First-principles data

[SCAN] Ti₃Ru [Fm3̄m, No. 225]: unit cell volume (Z = 4) = 248.0 Å³, volume per atom = 15.50 Å³
[PBEsol] HfGe₂SiO₈ [P2/m, No. 10]: unit cell volume (12 atoms) = 116.9 Å³
[LDA] BiP3 [R3]: unit cell volume (hexagonal axes, 12 atoms) = 270.0 Å³
[r²SCAN] ZrRhSn [P6̄2c, No. 190]: unit cell volume = 341.6 Å³, number of formula units Z = 6
[EAM (force field)] Ag4CuAl3 [P2/m]: unit cell volume = 130.5 Å³, number of atoms in the cell = 8
[r²SCAN] AlAs [P42/mnm]: unit cell volume = 191.7 Å³, number of formula units Z = 4
[PBE] Nb₂VN₃ [Cm, No. 8]: unit cell volume = 122.8 Å³, number of atoms in the cell = 12
[r²SCAN] Mo₃Rh [P6₃/mmc, No. 194]: unit cell volume = 121.6 Å³, number of atoms in the cell = 8, volume per atom = 15.20 Å³
[PBEsol] NbPd₃Zn₂ [P4/mmm, No. 123]: unit cell volume (6 atoms) = 86.22 Å³
[r²SCAN+D3(BJ)] PdInF₆ [C2/m, No. 12]: unit cell volume (16 atoms) = 217.4 Å³
[r²SCAN+rVV10] Mn₄FePtNi₄ [P4/m, No. 83]: unit cell volume = 126.1 Å³, number of formula units Z = 1
[r²SCAN0] β-PbO2 [P42/mnm]: unit cell volume = 81.18 Å³, number of atoms in the cell = 6, volume per atom = 13.53 Å³
[MACE-MPA-0 (machine-learned potential)] PbZn4SSe4 [R3m]: unit cell volume (hexagonal axes, Z = 3) = 766.0 Å³
[r²SCAN+rVV10] Sc₃Nb₃Os₈Sn₂ [Pm3̄m, No. 221]: unit cell volume (16 atoms) = 257.3 Å³, volume per atom = 16.08 Å³
[MACE-MPA-0 (machine-learned potential)] FeNiSi₂ [P4/mmm, No. 123]: unit cell volume (4 atoms) = 42.37 Å³
[PET-MAD-S 1.6 (machine-learned potential)] NaCuTiN₂ [P4̄m2, No. 115]: unit cell volume (5 atoms) = 70.60 Å³